Calculated properties

KVWCl6 (space group P3); r2SCAN+U; cell volume (Z = 1): 264.8 Å³
Ba(SCN)Cl (space group P2_1/m); DFT-HSE06; cell volume: 239.3 Å³; number of formula units Z: 2; volume per atom: 23.93 Å³
C12H16Te2 (space group P2_1); r2SCAN+rVV10; cell volume: 618.6 Å³; number of atoms in the cell: 60
LaTiSb3 (space group Pbcm); r2SCAN+rVV10; cell volume: 531.4 Å³; number of formula units Z: 4
Be4Si2O7(OH)2 (space group Cmc21); SCAN; cell volume: 597.7 Å³; number of formula units Z: 4
CdHg2Zn3Te6 (space group P31m); MACE-MPA-0 (machine-learned potential); cell volume (12 atoms): 398.9 Å³
Ta2MoO8 (space group Cmmm); PET-OMAD-S (machine-learned potential); cell volume: 302.3 Å³; number of formula units Z: 2
Ti3IrPd2Ge2Si (space group Amm2); DFT-r2SCAN; cell volume: 272.6 Å³; number of formula units Z: 2; volume per atom: 15.15 Å³
Ca2Ni6P5 (space group I4/mmm); PET-OMAD-S (machine-learned potential); cell volume: 345.0 Å³; number of atoms in the cell: 26; volume per atom: 13.27 Å³
SrSiVBiO8 (space group P3); LDA+U; cell volume: 152.1 Å³; number of formula units Z: 1; volume per atom: 12.67 Å³
rock-salt TiN (space group Fm-3m); DFT-PBE; cell volume: 77.24 Å³; number of atoms in the cell: 8
BaSrHfSnO6 (space group P2/m); SevenNet-0 (machine-learned potential); cell volume: 143.8 Å³; number of formula units Z: 1
Ti2NbB2 (space group P4/mbm); PET-MAD-S 1.6 (machine-learned potential); cell volume (Z = 2): 120.9 Å³; volume per atom: 12.09 Å³
RbFeS2 (space group Immm); DFT-r2SCAN; cell volume: 433.1 Å³; number of atoms in the cell: 16
V3W4N7 (space group P3m1); DFT-PBEsol; cell volume: 131.2 Å³; number of atoms in the cell: 14
double perovskite Cs2KInF6; DFT-PBE; cell volume (40 atoms): 841.4 Å³; volume per atom: 21.04 Å³